At the r2SCAN level, CaRu2SiP (I4mm, no. 107) shows an abs(CQ) for Ru of 58.7 MHz, a highest pure quadrupole resonance frequency of ruthenium of 17.4 MHz, a Vzz(Si) of 3.55 ×10²¹ V/m², an EFG asymmetry parameter η at the Si site of 0.00, a Vzz(P) of 3.09 ×10²¹ V/m² and an EFG asymmetry parameter η at the P site of 0.00.
At the r2SCAN level, ordered Hf0.5Zr0.5Pt2Zn (P4/mmm, no. 123) shows an abs(CQ) for Zr of 8.00 MHz and a highest pure quadrupole resonance frequency of zirconium of 2.40 MHz.